DFT results

| Compound | Symmetry | Method | Remark | Result |
|---|---|---|---|---|
| WMo3 | P4/mmm | EAM (force field) | - | unit cell volume (4 atoms) 63.02 Å³ |
| fcc Ni | - | PBE | - | unit cell volume 43.53 Å³; number of atoms in the cell 4 |
| Ga3 Mn5 | P63/mcm, #193 | r2SCAN | - | unit cell volume (16 atoms) 236.5 Å³; volume per atom 14.78 Å³ |
| Ga1 Hf1 O5 Sc1 | Cmc21, #36 | r2SCAN | - | unit cell volume (Z = 4) 405.4 Å³ |
| Al3 O6 Y1 | C2/m, #12 | r2SCAN | - | unit cell volume 218.8 Å³; number of formula units Z 2 |
| Mg4 Mo2 O9 | C2/c, #15 | r2SCAN+U | - | unit cell volume 638.4 Å³; number of atoms in the cell 60; volume per atom 10.64 Å³ |
| Mg1 O1 Zr3 | Pm-3m, #221 | r2SCAN | - | unit cell volume 91.49 Å³; number of atoms in the cell 5 |
| Ca1 O6 Pb2 Te1 | P21/c, #14 | r2SCAN | - | unit cell volume (Z = 2) 285.0 Å³ |
| Cs3AgTe2 | Cmcm | r2SCAN | - | unit cell volume 1124 Å³; number of formula units Z 4 |
| In3B2P3As2 | Imm2 | r2SCAN | - | unit cell volume 407.9 Å³; number of atoms in the cell 20 |
| Au5 Sr1 | P6/mmm, #191 | PBE | - | unit cell volume (Z = 1) 131.4 Å³; volume per atom 21.90 Å³ |
| delafossite LaCuO2 | R-3m | r2SCAN | - | unit cell volume (hexagonal axes) 217.0 Å³; number of atoms in the cell 12 |
| Mn3NiN antiperovskite | - | r2SCAN | - | unit cell volume 58.40 Å³; number of formula units Z 1 |
| Al5 Au1 La1 Pt1 | Imm2, #44 | vdW-DF-cx | - | unit cell volume 304.5 Å³; number of formula units Z 2; volume per atom 19.03 Å³ |
| La2 Ni2 O5 | C2/c, #15 | r2SCAN+U | - | unit cell volume (Z = 4) 458.3 Å³ |
| B1 NaF | - | PW91 | - | unit cell volume 104.4 Å³; number of formula units Z 4; volume per atom 13.05 Å³ |
| Na4 Nb3 O12 Sb1 | R3c, #161 | r2SCAN | - | unit cell volume (hexagonal axes) 1416 Å³; number of formula units Z 6; volume per atom 11.80 Å³ |
| Ag2 Co2 Ru1 | I4mm, #107 | PBEsol | - | unit cell volume 134.6 Å³; number of atoms in the cell 10 |
| Ta4Pd | P-1 | SOGGA | - | unit cell volume (Z = 1) 85.01 Å³ |
| VCuAu2 | I-4m2 | HSE12s | not the ground state; doubtful | unit cell volume 130.1 Å³; number of formula units Z 2 |
| Cs2CdSeSO6 | R3m | r2SCAN | - | unit cell volume (hexagonal axes, 33 atoms) 604.3 Å³ |
| Co1 Pt3 Si4 | Pm, #6 | PET-OMat-S (machine-learned potential) | - | unit cell volume (Z = 1) 115.0 Å³ |
| TiRuSi2Se6 | R3 | r2SCAN+rVV10 | - | unit cell volume (hexagonal axes) 653.1 Å³; number of atoms in the cell 30; volume per atom 21.77 Å³ |
| Cu1 Ga1 Sc1 Ti1 | P4mm, #99 | HSE06 | - | unit cell volume (4 atoms) 65.86 Å³; volume per atom 16.46 Å³ |
| Ge4 Ni1 Pt3 Ti4 | R3m, #160 | PBEsol | - | unit cell volume (hexagonal axes, 36 atoms) 599.0 Å³ |
| Ge1 Si1 Ta1 Ti1 | Pmmm, #47 | PET-OMAD-S (machine-learned potential) | - | unit cell volume (8 atoms) 123.5 Å³; volume per atom 15.44 Å³ |
| Cs2Rb2Ag2PAs | Pm | r2SCAN | - | unit cell volume 273.2 Å³; number of atoms in the cell 8 |
| Sr6ZrSe8 | Fm-3m | r2SCAN | - | unit cell volume (Z = 4) 1902 Å³ |
| Co1 Cu2 | Fm-3m, #225 | PET-OMat-S (machine-learned potential) | - | unit cell volume (12 atoms) 166.1 Å³ |
| Cl6 Mn1 Ni2 | P-31m, #162 | r2SCAN+rVV10 | - | unit cell volume 185.2 Å³; number of formula units Z 1 |
| Al2 Co1 Mo1 | P4/mmm, #123 | SevenNet-l3i5 (machine-learned potential) | not the ground state; doubtful: it relaxed to a cell whose proportions differ from the given one's by over 8% | unit cell volume 54.76 Å³; number of formula units Z 1 |
| Al1 Cs2 F6 Li1 | Fm-3m, #225 | r2SCAN+rVV10 | - | unit cell volume (40 atoms) 596.0 Å³ |